First-principles data

HSE06 predicts that Cu migration by the interstitial mechanism in Al2O3 (corundum, charge +1) (remark: this method missed its lab check) has an energy barrier for diffusion within the (0 0 1) plane of 1.87 eV.
r2SCAN gives ZnTiSb2O6 [Pm, monoclinic] a Sb 5p orbital occupancy per atom of 1.5, an occupied Sb 5p band center relative to the valence band maximum of -3.43 eV, an O 2p orbital occupancy per atom of 5.0 and an occupied O 2p band center relative to the valence band maximum of -2.98 eV.
r2SCAN gives FrNaHgF6 [P312] an average net Bader charge per Fr atom of 0.98 e, an average net Bader charge per Na atom of 0.91 e, an average net Bader charge per Hg atom of 1.80 e and an average net Bader charge per F atom of -0.61 e.
r2SCAN predicts that SrCa3Pd [Amm2] has a mean atoms-in-molecules (AIM) basin volume for Sr of 30.7 Å3, a mean atoms-in-molecules (AIM) basin volume for Ca of 32.6 Å3 and a mean atoms-in-molecules (AIM) basin volume for Pd of 55.8 Å3.
r²SCAN+rVV10 gives amorphous Ta2O5–Al2O3 (51 mol% Ta2O5, 49 mol% Al2O3) (remark: a learned potential made the glass) a k_min(300 K) in the Cahill-Pohl model of 0.90 W m-1 K-1, a Cahill-Pohl minimum thermal conductivity at high temperature of 0.99 W m-1 K-1, a longitudinal acoustic velocity of 4.69 km s⁻¹ and a transverse acoustic velocity of 2.56 km s⁻¹.
r2SCAN gives Mg2Bi [I4/mmm, tetragonal] a C_abs/V of a small sphere in water (400–700 nm) of 11 μm²/μm³ and a C_abs/V of a small sphere in water (700–1350 nm) of 3.0 μm²/μm³.
r2SCAN gives Ti3Ni5 [P4/mmm, tetragonal] a bare conduction-electron plasma energy E_p of 3.95 eV, a lowest unscreened intraband plasma energy over electric-field directions of 2.44 eV, a lowest volume plasmon energy E_p of 14.21 eV, an α_s (opaque sample) of 46 %, a visible light transmission (VLT) through a 10 nm film of 16 % and a width of the hyperbolic region of 0.00 eV.
r²SCAN+rVV10 predicts that Pa-3 FeS2(100) on I-4 Cu2ZnSnS4(100) has a work of interfacial separation of 0.941 J/m^2, a shortest nearest-neighbour distance across the interface of 2.16 Å and an interface dipole barrier of -0.178 eV.